Computed values

AMSET without the carriers' screening of phonons (r2SCAN's bands fitted to HSE06's, with spin-orbit coupling) gives Ba3Mo2O9 (space group R-3c) a μn at 900 K from AMSET of 0.0 cm²/Vs, a maximum n-type power factor at 900 K (AMSET) of 0.5 μW/(cm K²), a S (AMSET, ne = 10¹⁹ cm⁻³, T = 900 K) of -595 μV K⁻¹, a maximum n-type thermoelectric figure of merit at 900 K for an assumed κL of 0.04, an AMSET electron mobility along the second-best axis at 900 K of 0.0 cm²/Vs and an intrinsic electron–polar-phonon scattering rate at 900 K of 1418.4 per ps.
AMSET without the carriers' screening of phonons (r2SCAN's bands fitted to HSE06's, with spin-orbit coupling) predicts that CdI2-type silicon(IV) sulfide has a μn at 900 K from AMSET of 21 cm²/Vs, a maximum n-type power factor at 900 K (AMSET) of 32.3 μW/(cm K²), a S (AMSET, ne = 10¹⁹ cm⁻³, T = 900 K) of -489 μV K⁻¹, a maximum n-type thermoelectric figure of merit at 900 K for an assumed κL of 1.46, an AMSET electron mobility along the second-best axis at 900 K of 30 cm²/Vs and an intrinsic electron–polar-phonon scattering rate at 900 K of 174.7 per ps.